formula	space group	functional	result
RbFe(HPO3)2	P63mc	r2SCAN+U	unit cell volume (Z = 2) 316.3 Å³; volume per atom 13.18 Å³
VFeGaC	P-3m1	DFT (r2SCAN)	unit cell volume (Z = 2) 89.92 Å³
CeCoGe3	I4mm	DFT (LDA)	unit cell volume 171.3 Å³; number of atoms in the cell 10
Sn2HfRuO6	Fm-3m	DFT (PBE)	unit cell volume 526.9 Å³; number of formula units Z 4
NiCu8Sb3	I-4m2	DFT (PBEsol)	unit cell volume 335.2 Å³; number of formula units Z 2
rhombohedral antimony	R-3m	DFT (r2SCAN)	unit cell volume (hexagonal axes) 188.9 Å³; number of atoms in the cell 6
Au2Sb3	R-3m	r2SCAN+rVV10	unit cell volume (hexagonal axes) 717.9 Å³; number of formula units Z 6; volume per atom 23.93 Å³
C3H5N5O6	P-1	r2SCAN+rVV10	unit cell volume (Z = 2) 356.8 Å³